r2SCAN meta-GGA predicts that RbInTe2 (I4/mcm) (temperature: 900, carriers: electrons, doping: 19) has an AMSET electron mobility along the second-best axis at 900 K of 16 cm²/Vs, a polar optical phonon (POP) fraction of intrinsic electron scattering at 900 K of 98 %, a polar optical phonon scattering rate of electrons in the pure crystal at 900 K of 232.5 per ps, an AMSET carrier mobility at an n-type doping level of 10¹⁹ cm⁻³ and T = 900 K of 17 cm²/Vs, an electrical conductivity at an electron concentration of 10¹⁹ cm⁻³ and 900 K (AMSET) of 27 S/cm and a maximum n-type power factor along the best axis at 900 K (AMSET) of 13.9 μW/(cm K²).